First-principles data

r²SCAN+rVV10 on a learned potential's paths gives migration of the Cs vacancy in Cs10PdP4S16 (P42/mmc, #131) (ion charge: 1, path: the easiest that leads in all three directions) an activation energy for migration in all three dimensions of 0.68 eV.
TM gives Ni2GeSb (P-6m2, #187) an E_form of -0.3 eV per atom.
r²SCAN predicts that WFeIr6 (P4/mmm, #123) has an atomic volume of 14 A^3/atom.
vdW-DF3-opt1 gives BaMg3Se4 (Pm-3m, #221) (remark: doubtful: the cell and its end members may not have kept one structure) a mixing enthalpy with respect to Fm-3m MgSe and Fm-3m BaSe of 290.6 meV per atom.
DFT-LDA predicts that a Ta-on-W substitution (site 1 of 3) in WSe2 (P-6m2, #187) (substituted fraction x = 1/12) (remark: doubtful) has a total spin magnetic moment of the cell of 0.045 μ_B and a largest on-site spin moment of 0.009 μ_B.
r²SCAN gives Ca3Ag8Au (R3m, #160) a volume-normalised absorption cross-section of a small spherical particle in water over 400–700 nm of 45 μm²/μm³ and a volume-normalised absorption cross-section of a small spherical particle in water over 700–1350 nm of 3.0 μm²/μm³.
r²SCAN+rVV10 predicts that LaSe(100) on Ta3B2(110) has a work of separation of 2.51 J m-2, a minimum interfacial distance of 2.46 Å and a contact potential difference Φ(LaSe) − Φ(Ta3B2) of -2.69 eV.
r²SCAN+U gives Mg2FeScMo2O8 (Pmma, #51) a bulk modulus B of 164 GPa.
r²SCAN gives LiAgSb2Se4 (P2/m, #10) a ⟨V_Bader⟩(Li) of 4.2 Å³, a ⟨V_Bader⟩(Ag) of 19.6 Å³, a ⟨V_Bader⟩(Sb) of 22.0 Å³ and a ⟨V_Bader⟩(Se) of 30.3 Å³.
MVS gives MnZn6Ga6 (C2/m, #12) a net spin moment of 0.2 μB/atom.
r²SCAN predicts that Ag2SnF6 (P21/c, #14) has a single-crystal elastic constant C44 of 8.0 GPa, a single-crystal elastic constant C55 of 7.9 GPa, a single-crystal elastic constant C66 of 6.7 GPa, a single-crystal elastic constant C15 of 4.8 GPa, a single-crystal elastic constant C25 of 3.4 GPa and a single-crystal elastic constant C35 of 2.2 GPa.
r²SCAN predicts that VCu2Au (P4/nmm, #129) (remark: the magnetic order is undecided) has a max. atomic moment of 0.81 μ_B, a magnetization of 0.00 T, an absolute spin polarisation at the Fermi level of 0.00 % and an energetic preference for ferromagnetism over the lowest-lying alternative ordering of -4 meV per magnetic atom.
r²SCAN with HSE06 band edges gives a Co-on-Ti substitution in tetragonal PbTiO3 a transition level ε(0/+1) measured from the VBM of 0.01 eV, a donor ionization energy (0/+1) of 3.05 eV, an acceptor ionization energy (-1/0) of 0.35 eV, a transition level ε(-1/0) measured down from the CBM of 2.71 eV, a transition level ε(-2/-1) measured from the VBM of 1.64 eV and a transition level ε(-2/-1) measured down from the CBM of 1.42 eV.
r²SCAN gives Y2Ni4GeSi3 (P-4m2) an electric field gradient Vzz at Y of 3.02 ×10²¹ V/m², an EFG asymmetry (Y) of 0.22, an electric field gradient Vzz at Ge of -8.74 ×10²¹ V/m², an EFG asymmetry (Ge) of 0.00, a magnitude of the Ge quadrupole coupling constant of 41.4 MHz and a position of the highest-frequency peak in the germanium NQR spectrum of 6.91 MHz.
r²SCAN predicts that delta-Ho2S3 has a CBM effective mass of 0.66 m_0.
r²SCAN predicts that FrKAu2 (Amm2, #38) has a distance between nearest gold atoms of 2.88 Å, a minimum K–Au interatomic distance of 3.36 Å and a minimum Fr–Au interatomic distance of 3.64 Å.
r²SCAN gives Li2B3O4F3 (P212121, #19) (at a temperature of 300 K) a c-axis lattice thermal conductivity of 1.1 W/(m K).
r²SCAN+rVV10 gives Bi2GeTeO8 (P-1, #2) a net spin moment of 0.0 μB/atom.
r²SCAN+SOC gives holes in Mg3Sn(CO3)4 (R32, #155) (remark: The holes are so heavy that they may hop rather than move in bands, which the calculation assumes) a S (300 K, doping 1e+18 cm⁻³) of 754 μV K⁻¹, a S (300 K, doping 1e+19 cm⁻³) of 555 μV K⁻¹, a S (300 K, doping 1e+20 cm⁻³) of 358 μV K⁻¹ and a S (300 K, doping 1e+21 cm⁻³) of 164 μV K⁻¹.
r²SCAN gives HfZr2Ni4Sb4 (I-42m, #121) (at a temperature of 600 K) a median mean free path of heat-carrying phonons of 32 nm, a median phonon group velocity (heat-carrying modes) of 2.7 km s⁻¹ and a median relaxation time τ of the heat carriers of 11 ps.
HSE predicts that Ba6Ge2NF (P21/c, #14) has a computed energy band gap of 0.8 eV.
r²SCAN+SOC predicts that electrons in chalcopyrite GaAlN2 has a S (600 K, doping 1e+18 cm⁻³) of -412 μV K⁻¹, a S (600 K, doping 1e+19 cm⁻³) of -221 μV K⁻¹ and a S (600 K, doping 1e+20 cm⁻³) of -78 μV K⁻¹.
r²SCAN shifted to the HSE06 gap gives VMo2S4 (C2/c, #15) a computed energy difference ΔE (absorption onset minus band gap) of 0.09 eV, a threshold energy for direct absorption of 10 per micrometer of 1.48 eV, an α_dir(589 nm) of 28 per μm and an ideal solar cell efficiency η (thickness L = 0.5 μm, direct absorption) of 30.8 %.
MACE-MPA-0 (machine-learned potential) gives NaNiCl3 (R-3) a lowest ω_opt(Γ) (< 0 if imaginary) of 93.74 1/cm.